First-principles data

Task: estimate the r2SCAN result for hexagonal Eu$_3$V$_2$O$_3$S$_4$ (P6$_3$).
Answer: unit cell volume (Z = 2) 447.4 Å³

Q: What does r2SCAN give for rhombohedral Sc$_{16}$SnSi$_{15}$O$_{56}$ (R-3m)?
A: The unit cell volume (hexagonal axes) is 2447 Å³ and the number of formula units Z is 3.

Task: estimate the r²SCAN+rVV10 result for monoclinic KAuBr$_4$ (P2$_1$/c).
Answer: cell volume (Z = 2) 373.6 Å³ and volume per atom 31.13 Å³

Q: What does HSE06+D3(BJ) give for 1T-SiTe$_2$ (P-3m1)?
A: The cell volume V is 76.00 Å³, the number of formula units Z is 1 and the volume per atom is 25.33 Å³.

Task: estimate the PBE result for tetragonal CoPtNi$_2$Al$_4$ (I4/mmm).
Answer: volume of the unit cell (Z = 2) 204.6 Å³

Q: What does PET-MAD-S 1.6 (machine-learned potential) give for cubic BaTiO$_3$?
A: The unit cell volume (Z = 1) is 63.70 Å³.

Q: What does PBEsol give for cubic CaFeO$_3$ (Im-3)?
A: The cell volume (Z = 8) is 407.2 Å³.

Task: estimate the r2SCAN result for hexagonal SrAgAs (P6$_3$/mmc).
Answer: unit cell volume 149.2 Å³ and number of atoms in the cell 6

Q: What does LDA give for PdTe2 (Pa-3)?
A: The unit-cell volume is 281.8 Å³ and the number of atoms in the cell is 12.

Q: What does r2SCAN give for tetragonal MgMo$_2$Si$_2$ (P4/mbm)?
A: The unit cell volume (10 atoms) is 145.0 Å³.

Task: estimate the r²SCAN+rVV10 result for cesium bisulfate (#2).
Answer: volume of the conventional unit cell (Z = 2) 233.4 Å³

Task: estimate the r2SCAN result for trigonal Ga$_4$OSe$_4$ (P-3m1).
Answer: volume of the unit cell (Z = 1) 218.7 Å³ and volume per atom 24.30 Å³

Q: What does PBEsol give for orthorhombic LaFeCo (Imma) (remark: doubtful: it relaxed to a cell whose proportions differ from the given one's by over 8%)?
A: The volume of the unit cell (Z = 4) is 189.3 Å³.

Task: estimate the r²SCAN+U result for monoclinic Li$_4$Fe$_3$Ti$_3$Sn$_2$O$_{16}$ (Cm).
Answer: unit-cell volume (56 atoms) 595.8 Å³

Q: What does r2SCAN give for hexagonal LiPuO$_3$ (P6$_3$/mmc)?
A: The unit cell volume (10 atoms) is 114.0 Å³.

Task: estimate the rigid-ion Morse (force field) result for tetragonal Mg$_5$ZnO$_6$ (P-4m2).
Answer: unit cell volume (Z = 1) 178.6 Å³

Q: What does r2SCAN give for Hf3O5 (C2/m)?
A: The volume of the unit cell (Z = 4) is 425.6 Å³.

Task: estimate the PBEsol result for FeScO3 (R32) (remark: not the ground state).
Answer: volume of the unit cell (hexagonal axes, 30 atoms) 325.5 Å³

Q: What does r2SCAN give for tetragonal La$_2$MgPd$_3$P$_4$ (P-4m2)?
A: The unit cell volume is 186.5 Å³, the number of formula units Z is 1 and the volume per atom is 18.65 Å³.

Task: estimate the MACE-MPA-0+D3(BJ) (machine-learned potential) result for rhombohedral Sn$_3$PtS$_8$ (R-3m).
Answer: volume of the unit cell (hexagonal axes) 781.9 Å³ and number of atoms in the cell 36

Task: estimate the r2SCAN result for Hf2NiAs2 (P63/mmc).
Answer: unit-cell volume 170.0 Å³, number of atoms in the cell 10 and volume per atom 17.00 Å³

Q: What does PBE+D3(BJ) give for monoclinic HfSnF$_8$ (P2)?
A: The cell volume V (10 atoms) is 136.7 Å³.

Q: What does PBE give for thiospinel CuRh$_2$S$_4$?
A: The unit cell volume (56 atoms) is 961.4 Å³.

Task: estimate the SevenNet-0+D3(BJ) (machine-learned potential) result for orthorhombic SbSBr (Pnma).
Answer: volume of the unit cell (12 atoms) 307.4 Å³